| compound | system | theory | remark | result |
|---|---|---|---|---|
| B in place of Si at the interface of TiN(111) on Si(111) | 1.95×10¹⁴ per cm² | DFT (r2SCAN) | a lone dopant may differ; an idealized interface; this method failed its lab check | electron Schottky barrier height 0.34 eV; hole Schottky barrier height 0.44 eV |
| YSi2(10-10) [P6/mmm]/BAs(110) [F-43m] | - | r²SCAN+rVV10 with HSE06 band edges | this method failed a lab check: a barrier's change between two metals on one substrate | barrier height ΦBn 1.12 eV; barrier height ΦBp 0.634 eV |
| PrCd(100) [Pm-3m]/CaO(100) [Fm-3m] | - | r²SCAN+rVV10 with HSE06 band edges | this method failed a lab check: a barrier's change between two metals on one substrate; 4f levels left out | barrier height ΦBn 0.939 eV; barrier height ΦBp 4.37 eV |
| bixbyite-type Y2O3(110)/Ni(001) interface | - | r²SCAN+rVV10 with HSE06 band edges | - | barrier height ΦBn 2.26 eV |
| matlockite-type LaOBr(001)/Au(111) interface | - | r²SCAN+rVV10 with HSE06 band edges | - | barrier height ΦBn 2.17 eV |
| rutile-type SnO2(100)/NiAl(110) interface | - | r²SCAN+rVV10 with HSE06 band edges | the interface didn't stay intact | barrier height ΦBn -0.77 eV |
| Au(111) [Fm-3m]/RbLuSe2(10-14) [R-3m] | - | r²SCAN+rVV10 with HSE06 band edges | this method failed a lab check: a barrier's change between two metals on one substrate | barrier height ΦBn 1.52 eV; barrier height ΦBp 1.14 eV |
| NiAl(111) [Pm-3m]/CaZn2P2(0001) [P-3m1] | - | r²SCAN+rVV10 with HSE06 band edges | this method failed a lab check: a barrier's change between two metals on one substrate | barrier height ΦBn 1.26 eV; barrier height ΦBp 0.240 eV |